DFT results

At the DFT (PBEsol) level, Y2Hf2GeSi (space group P4mm) (on the lattice of Y2Ti2GeSi) (remark: doubtful) shows a Drude plasma energy (in the basal plane) of 3.764 eV.